Simulation summary

1. Y2GaSi (P21/m, No. 11): r2SCAN cell volume (8 atoms) 182.3 Å³
2. PbBiAsO5 (P-1, No. 2): HSE06 cell volume V (Z = 2) 269.2 Å³, volume per atom 16.82 Å³
3. Au5Zn4Ge (P4/mmm, No. 123): PBEsol volume of the unit cell (10 atoms) 158.1 Å³, volume per atom 15.81 Å³
4. MoTeSe (R3m): PBE+D3(BJ) unit cell volume (hexagonal axes, Z = 3) 196.9 Å³
5. CuBi3O6 (P2/m, No. 10): r2SCAN+D4 unit-cell volume 144.3 Å³, number of atoms in the cell 10
6. Y4GeSe3 (P2/c, No. 13): r2SCAN unit cell volume (16 atoms) 391.7 Å³
7. Al2B3N4P (Imm2): PBE volume of the conventional unit cell 178.0 Å³, number of atoms in the cell 20
8. FeAl3N4 (P3m1, No. 156): r2SCAN volume of the unit cell (8 atoms) 85.04 Å³, volume per atom 10.63 Å³
9. MgZnSnSiO6 (R3, No. 146): rigid-ion Morse (force field) unit-cell volume (hexagonal axes, 30 atoms) 306.4 Å³
10. Sc3Ru2Ir (P4/mmm, No. 123): LDA volume of the unit cell (Z = 1) 93.40 Å³
11. CdHg4Te5 (R3m, No. 160): PET-MAD-S 1.6+D3(BJ) (machine-learned potential) conventional cell volume (hexagonal axes) 1044 Å³, number of formula units Z 3, volume per atom 34.79 Å³
12. Th2SI2 (R-3m): optB88-vdW cell volume V (hexagonal axes) 484.8 Å³, number of formula units Z 3